Calculated properties

With r2SCAN+rVV10, we obtain for the (10-12) Ba3TeS2 surface (space group P-3m1) (Ba3TeS2-terminated, with Ba3TeS2 beneath) an E − E_VBM of occupied surface states of 0.10 eV and a scalar surface stress ½ Tr f (positive if tensile) of 0.6 N/m.